Calculations on Mn₂Ta₂O₇ in C2/m, #12 with r2SCAN+U yield an absolute value of the spin moment μS at the Mn site (SOC included) of 4.18 μ_B.

With r2SCAN, we obtain for YNpAs₂ in P4/mmm, #123 an absolute value of the spin moment μS at the Np site (SOC included) of 3.41 μ_B.

With r2SCAN, we obtain for Co2NiPt in Pmm2 an absolute value of the spin moment μS at the Co site (SOC included) of 2.08 μ_B, an absolute value of the spin moment μS at the Ni site (SOC included) of 0.84 μ_B, an absolute value of the spin moment μS at the Pt site (SOC included) of 0.36 μ_B and a net spin moment with SOC of 5.05 μB per formula unit.

Calculations on Hf₆MnP₂ in P-62m, #189 with r2SCAN yield an absolute value of the spin moment μS at the Mn site (SOC included) of 2.34 μ_B.

Calculations on V₄NiPt₅ in P4/mmm, #123 with r2SCAN yield an absolute value of the spin moment μS at the V site (SOC included) of 0.88 μ_B, an absolute value of the spin moment μS at the Ni site (SOC included) of 0.63 μ_B and a net spin moment with SOC of 0.70 μB per formula unit.

With r2SCAN, we obtain for Ta₂VMo in P4/mmm, #123 an absolute value of the spin moment μS at the V site (SOC included) of 1.48 μ_B.

With r2SCAN+U, we obtain for NaPuWO₄(SeO₄) in I-4, #82 an absolute value of the spin moment μS at the Pu site (SOC included) of 4.29 μ_B and a net spin moment with SOC of 4.84 μB per formula unit.

Calculations on Rb2UPuO6 in Fm-3m with r2SCAN yield an absolute value of the spin moment μS at the Pu site (SOC included) of 3.36 μ_B and a net spin moment with SOC of 3.82 μB per formula unit.